At the r2SCAN+U level, Pb$_5$Ti$_5$O$_{14}$ (P1) shows a volume of the unit cell (Z = 1) of 336.0 Å³.
At the LDA level, cubic inverse perovskite Sr$_3$GeO shows a volume of the unit cell (5 atoms) of 121.1 Å³.
According to r²SCAN, CdZn$_4$S$_2$Se$_3$ (I-4m2) has a conventional cell volume of 450.1 Å³ and a number of atoms in the cell of 20.
According to MEAM (force field), AgZr$_2$ (Cmmm) has a cell volume of 253.2 Å³ and a number of formula units Z of 4.
According to PBEsol, Mo$_3$Ru$_3$P$_2$ (Pm) has a volume of the conventional unit cell of 112.3 Å³ and a number of atoms in the cell of 8.
According to PET-OMAD-S (machine-learned potential), K$_3$NaCu$_4$Mo$_4$N$_8$ (I-4m2) has a unit-cell volume of 633.4 Å³ and a number of formula units Z of 2.
At the r²SCAN level, SrLaInO$_4$ (Pmc2$_1$) shows a unit cell volume (Z = 2) of 212.1 Å³.
At the r²SCAN level, V3Mn2Fe (Pm) shows a unit-cell volume of 380.4 Å³ and a number of atoms in the cell of 30.
According to r²SCAN, BaCaZr2O6 (Cmcm) has a unit cell volume of 560.0 Å³ and a number of formula units Z of 4.
According to PBE+D3, B$_2$AlP$_2$As (P3m1) has a unit cell volume (Z = 1) of 90.85 Å³ and a volume per atom of 15.14 Å³.
At the rSCAN level, L12 ScPt3 (Pm-3m) shows a unit-cell volume (Z = 1) of 63.22 Å³.
At the PET-MAD-S 1.6 (machine-learned potential) level, Hf$_4$SiC$_2$ (Cmcm) shows a volume of the unit cell of 426.9 Å³, a number of formula units Z of 4 and a volume per atom of 15.25 Å³.
According to PBEsol, MgHg$_2$S$_3$ (Cmc2$_1$) has a volume of the conventional unit cell of 585.6 Å³, a number of atoms in the cell of 24 and a volume per atom of 24.40 Å³.
At the r²SCAN level, TaSiO$_4$ (P-1) shows a cell volume V (72 atoms) of 910.1 Å³ and a volume per atom of 12.64 Å³.
According to r²SCAN, MnPt$_6$Zn (Fm-3m) has a conventional cell volume (32 atoms) of 475.5 Å³.
According to MACE-MPA-0 (machine-learned potential), GaSeO (P1) (remark: doubtful) has a cell volume of 103.4 Å³ and a number of atoms in the cell of 6.
At the PET-OMAD-S (machine-learned potential) level, Mg$_2$AgPdSb$_2$ (P-4m2) shows a volume of the conventional unit cell (6 atoms) of 128.9 Å³.
According to PBEsol, La3YNi4 (Cm) has a unit-cell volume of 336.4 Å³ and a number of atoms in the cell of 16.
According to r²SCAN, Hf3VN (Pm-3m) has a volume of the conventional unit cell (5 atoms) of 84.17 Å³ and a volume per atom of 16.83 Å³.
According to PBEsol, HfRh2P2 (P-3m1) has a cell volume (Z = 1) of 76.30 Å³.
According to PBEsol, ScRhCuAu (Pmmm) has a cell volume (Z = 1) of 59.62 Å³.
At the SevenNet-0 (machine-learned potential) level, BaCa3Ti4O12 (Im-3m) shows a unit cell volume (40 atoms) of 483.9 Å³.
According to PBE, MnFe3B4 (Pmc21) has a unit cell volume of 128.8 Å³ and a number of formula units Z of 2.
According to PET-MAD-S 1.6 (machine-learned potential), Pt$_5$Se$_2$S$_2$ (Pc) has a unit cell volume (18 atoms) of 321.5 Å³ and a volume per atom of 17.86 Å³.